Within evGW0@PBEsol, SrPb₄Se₂S₃ in #71 is found to have a theoretical minimum vertical band gap of 1.371 eV. Within HSE06 hybrid DFT, 2H-barium nickelate in #194 (-1% biaxial strain in the (0001) plane) is found to have a theoretical minimum vertical band gap of 3.278 eV, an E_strained − E_unstrained of 2.129 meV/atom and a ⟨σ_∥⟩ (tension positive) of -2.354 GPa.